First-principles data

Compound, Space group, System, Method, Remark, Result
PbMg3Zn2Se6, Cm, -, r2SCAN meta-GGA, -, formation enthalpy -1.1 eV/atom
SrAs, P-62m, interstitial H, HSE06 hybrid DFT, further charges may be stable, ε(+/-) − Ev 0.08 eV; Ec − ε(+/-) 0.57 eV
AgFeF4, Cmcm, -, r²SCAN+U shifted to the HSE06 gap, -, refractive index along the a axis at 589 nm 1.65; refractive index along the b axis at 589 nm 1.73; c-axis refractive index at 589 nm 1.65
cubic SrZrO3, Pm-3m, (100) surface, r2SCAN meta-GGA, -, specific surface energy 1.2 J m⁻²